First-principles data

monoclinic Ga3Zn8La3 (#12) by r2SCAN => ratio of absorption cross-section to particle volume for a small sphere suspended in water at wavelengths of 400 to 700 nm 15 μm²/μm³, ratio of absorption cross-section to particle volume for a small sphere suspended in water at wavelengths of 700 to 1350 nm 3.8 μm²/μm³
cubic PtCa2 (#225) by r2SCAN => ratio of absorption cross-section to particle volume for a small sphere suspended in water at wavelengths of 400 to 700 nm 43 μm²/μm³, ratio of absorption cross-section to particle volume for a small sphere suspended in water at wavelengths of 700 to 1350 nm 4.8 μm²/μm³
BaAgIn2Sn (Imm2) by r2SCAN => ratio of absorption cross-section to particle volume for a small sphere suspended in water at wavelengths of 400 to 700 nm 14 μm²/μm³, ratio of absorption cross-section to particle volume for a small sphere suspended in water at wavelengths of 700 to 1350 nm 6.1 μm²/μm³
cubic AlPtPdHf (#216) by r2SCAN => ratio of absorption cross-section to particle volume for a small sphere suspended in water at wavelengths of 400 to 700 nm 23 μm²/μm³, ratio of absorption cross-section to particle volume for a small sphere suspended in water at wavelengths of 700 to 1350 nm 5.8 μm²/μm³
La4SnSbS2 (P2/m) by r2SCAN+rVV10 => ratio of absorption cross-section to particle volume for a small sphere suspended in water at wavelengths of 400 to 700 nm 16 μm²/μm³, ratio of absorption cross-section to particle volume for a small sphere suspended in water at wavelengths of 700 to 1350 nm 8.3 μm²/μm³
Mg6PtIn3 (Pnnm) by r2SCAN => ratio of absorption cross-section to particle volume for a small sphere suspended in water at wavelengths of 400 to 700 nm 11 μm²/μm³, ratio of absorption cross-section to particle volume for a small sphere suspended in water at wavelengths of 700 to 1350 nm 2.1 μm²/μm³
cubic Bi12Ru4Sr (#204) by r2SCAN+rVV10 => ratio of absorption cross-section to particle volume for a small sphere suspended in water at wavelengths of 400 to 700 nm 9.7 μm²/μm³, ratio of absorption cross-section to particle volume for a small sphere suspended in water at wavelengths of 700 to 1350 nm 2.6 μm²/μm³
orthorhombic Au2MoTi2 (#65) by r2SCAN => ratio of absorption cross-section to particle volume for a small sphere suspended in water at wavelengths of 400 to 700 nm 11 μm²/μm³, ratio of absorption cross-section to particle volume for a small sphere suspended in water at wavelengths of 700 to 1350 nm 3.9 μm²/μm³
trigonal AlMgYGe2 (#156) by r2SCAN => ratio of absorption cross-section to particle volume for a small sphere suspended in water at wavelengths of 400 to 700 nm 8.9 μm²/μm³, ratio of absorption cross-section to particle volume for a small sphere suspended in water at wavelengths of 700 to 1350 nm 2.9 μm²/μm³
orthorhombic WNb11 (#71) by r2SCAN => ratio of absorption cross-section to particle volume for a small sphere suspended in water at wavelengths of 400 to 700 nm 12 μm²/μm³, ratio of absorption cross-section to particle volume for a small sphere suspended in water at wavelengths of 700 to 1350 nm 4.6 μm²/μm³
Sr4P (Pm-3m) by r2SCAN+rVV10 => ratio of absorption cross-section to particle volume for a small sphere suspended in water at wavelengths of 400 to 700 nm 32 μm²/μm³, ratio of absorption cross-section to particle volume for a small sphere suspended in water at wavelengths of 700 to 1350 nm 14 μm²/μm³
cubic MnCr2Ti (#216) by r2SCAN => ratio of absorption cross-section to particle volume for a small sphere suspended in water at wavelengths of 400 to 700 nm 12 μm²/μm³, ratio of absorption cross-section to particle volume for a small sphere suspended in water at wavelengths of 700 to 1350 nm 4.3 μm²/μm³
orthorhombic CoTa2B2 (#71) by r2SCAN => ratio of absorption cross-section to particle volume for a small sphere suspended in water at wavelengths of 400 to 700 nm 14 μm²/μm³, ratio of absorption cross-section to particle volume for a small sphere suspended in water at wavelengths of 700 to 1350 nm 4.8 μm²/μm³
tetragonal AlCuCaSi2 (#119) by r2SCAN => ratio of absorption cross-section to particle volume for a small sphere suspended in water at wavelengths of 400 to 700 nm 9.3 μm²/μm³, ratio of absorption cross-section to particle volume for a small sphere suspended in water at wavelengths of 700 to 1350 nm 5.9 μm²/μm³
tetragonal CuPaPO (#129) by r2SCAN => ratio of absorption cross-section to particle volume for a small sphere suspended in water at wavelengths of 400 to 700 nm 16 μm²/μm³, ratio of absorption cross-section to particle volume for a small sphere suspended in water at wavelengths of 700 to 1350 nm 5.5 μm²/μm³
tetragonal AuTlS2 (#127) by r2SCAN+rVV10 => ratio of absorption cross-section to particle volume for a small sphere suspended in water at wavelengths of 400 to 700 nm 7.8 μm²/μm³, ratio of absorption cross-section to particle volume for a small sphere suspended in water at wavelengths of 700 to 1350 nm 1.2 μm²/μm³
ThNiSi (I41md) by r2SCAN => ratio of absorption cross-section to particle volume for a small sphere suspended in water at wavelengths of 400 to 700 nm 14 μm²/μm³, ratio of absorption cross-section to particle volume for a small sphere suspended in water at wavelengths of 700 to 1350 nm 6.2 μm²/μm³
orthorhombic Al3Zn4Y2 (#64) by r2SCAN => ratio of absorption cross-section to particle volume for a small sphere suspended in water at wavelengths of 400 to 700 nm 14 μm²/μm³, ratio of absorption cross-section to particle volume for a small sphere suspended in water at wavelengths of 700 to 1350 nm 4.4 μm²/μm³
trigonal SnAlPd4Y2 (#164) by r2SCAN => ratio of absorption cross-section to particle volume for a small sphere suspended in water at wavelengths of 400 to 700 nm 27 μm²/μm³, ratio of absorption cross-section to particle volume for a small sphere suspended in water at wavelengths of 700 to 1350 nm 5.0 μm²/μm³
tetragonal Zn3Au4La2Ge (#115) by r2SCAN => ratio of absorption cross-section to particle volume for a small sphere suspended in water at wavelengths of 400 to 700 nm 23 μm²/μm³, ratio of absorption cross-section to particle volume for a small sphere suspended in water at wavelengths of 700 to 1350 nm 4.9 μm²/μm³
BaAg3Ga (Fmm2) by r2SCAN => ratio of absorption cross-section to particle volume for a small sphere suspended in water at wavelengths of 400 to 700 nm 27 μm²/μm³, ratio of absorption cross-section to particle volume for a small sphere suspended in water at wavelengths of 700 to 1350 nm 5.0 μm²/μm³
tetragonal Mg11La (#141) by r2SCAN => ratio of absorption cross-section to particle volume for a small sphere suspended in water at wavelengths of 400 to 700 nm 11 μm²/μm³, ratio of absorption cross-section to particle volume for a small sphere suspended in water at wavelengths of 700 to 1350 nm 2.4 μm²/μm³
rhombohedral BiSn2In4 (#166) by r2SCAN => ratio of absorption cross-section to particle volume for a small sphere suspended in water at wavelengths of 400 to 700 nm 5.1 μm²/μm³, ratio of absorption cross-section to particle volume for a small sphere suspended in water at wavelengths of 700 to 1350 nm 1.2 μm²/μm³
tetragonal In5RhY (#123) by r2SCAN => ratio of absorption cross-section to particle volume for a small sphere suspended in water at wavelengths of 400 to 700 nm 14 μm²/μm³, ratio of absorption cross-section to particle volume for a small sphere suspended in water at wavelengths of 700 to 1350 nm 4.9 μm²/μm³
orthorhombic PdMgBa (#62) by r2SCAN => ratio of absorption cross-section to particle volume for a small sphere suspended in water at wavelengths of 400 to 700 nm 27 μm²/μm³, ratio of absorption cross-section to particle volume for a small sphere suspended in water at wavelengths of 700 to 1350 nm 6.7 μm²/μm³
ScHf2Zr4 (R-3m) by r2SCAN => ratio of absorption cross-section to particle volume for a small sphere suspended in water at wavelengths of 400 to 700 nm 13 μm²/μm³, ratio of absorption cross-section to particle volume for a small sphere suspended in water at wavelengths of 700 to 1350 nm 4.4 μm²/μm³
rhombohedral ZnAg4Mg2Y (#166) by r2SCAN => ratio of absorption cross-section to particle volume for a small sphere suspended in water at wavelengths of 400 to 700 nm 21 μm²/μm³, ratio of absorption cross-section to particle volume for a small sphere suspended in water at wavelengths of 700 to 1350 nm 3.1 μm²/μm³
monoclinic Cu5Te6 (#12) by r2SCAN => ratio of absorption cross-section to particle volume for a small sphere suspended in water at wavelengths of 400 to 700 nm 34 μm²/μm³, ratio of absorption cross-section to particle volume for a small sphere suspended in water at wavelengths of 700 to 1350 nm 2.3 μm²/μm³
tetragonal Ir5Sc2P2 (#123) by r2SCAN => ratio of absorption cross-section to particle volume for a small sphere suspended in water at wavelengths of 400 to 700 nm 10 μm²/μm³, ratio of absorption cross-section to particle volume for a small sphere suspended in water at wavelengths of 700 to 1350 nm 3.2 μm²/μm³
hexagonal AlBaGe (#187) by r2SCAN => ratio of absorption cross-section to particle volume for a small sphere suspended in water at wavelengths of 400 to 700 nm 12 μm²/μm³, ratio of absorption cross-section to particle volume for a small sphere suspended in water at wavelengths of 700 to 1350 nm 7.7 μm²/μm³
hexagonal VTa2B6 (#191) by r2SCAN => ratio of absorption cross-section to particle volume for a small sphere suspended in water at wavelengths of 400 to 700 nm 19 μm²/μm³, ratio of absorption cross-section to particle volume for a small sphere suspended in water at wavelengths of 700 to 1350 nm 3.9 μm²/μm³
tetragonal Ru4TaTi3 (#139) by r2SCAN => ratio of absorption cross-section to particle volume for a small sphere suspended in water at wavelengths of 400 to 700 nm 6.4 μm²/μm³, ratio of absorption cross-section to particle volume for a small sphere suspended in water at wavelengths of 700 to 1350 nm 3.8 μm²/μm³